Ba2YAg5Se6 (C2/m) | r2SCAN+rVV10 | phonon free energy Fph(50 K): 18 meV per atom | phonon free energy Fph(100 K): 11 meV per atom | phonon free energy Fph(200 K): -18 meV per atom | phonon free energy Fph(298 K): -60 meV per atom | phonon free energy Fph(600 K): -230 meV per atom | phonon free energy Fph(1000 K): -516 meV per atom
Se4Sn3Sr (Pm) | r2SCAN+rVV10 and r2SCAN | wavenumber of the most intense infrared band: 108 cm^-1 | maximum IR mode intensity: 763 km/mol | sum of infrared (IR) band intensities: 2998 km/mol | highest polar LO phonon frequency: 205 cm^-1
amorphous Sn0.66Si0.27Zn0.07Ox | r2SCAN+rVV10 (remark: a learned potential made the glass) | site-averaged O Born charge: -1.92 e | site-averaged Si Born charge: 3.35 e | site-averaged Sn Born charge: 3.99 e | site-averaged Zn Born charge: 2.25 e
BiIMgSr (R-3m), 2D sheet, 1-layer | HSE06+D3 | cleavage energy: 0.12 J/m^2
antiperovskite BiNSr3, holes in the valence band | HSE06+SOC | thermopower at 900 K for a doping level of 1e+18 cm⁻³: 251 μV/K | thermopower at 900 K for a doping level of 1e+19 cm⁻³: 281 μV/K | thermopower at 900 K for a doping level of 1e+20 cm⁻³: 128 μV/K
RhPSe (P213), Rh vacancy | r2SCAN with HSE06 band edges (remark: further charges may be stable) | (2+/3+) level relative to the valence band maximum: 0.27 eV | (2+/3+) level's depth below the conduction band minimum: 1.58 eV | (+/2+) level relative to the valence band maximum: 0.42 eV | (+/2+) level's depth below the conduction band minimum: 1.43 eV | (0/+) level relative to the valence band maximum: 0.57 eV | (0/+) level's depth below the conduction band minimum: 1.27 eV
S2ScY (R-3m) | r2SCAN | magnetic moment per atom: 0.00 Bohr magnetons per atom
LiO4PSr (P61) | r2SCAN | crystallographic density Dx: 3.55 g/cc | decomposition energy (negative if stable): 13 meV per atom | cohesive energy: 5.52 eV atom⁻¹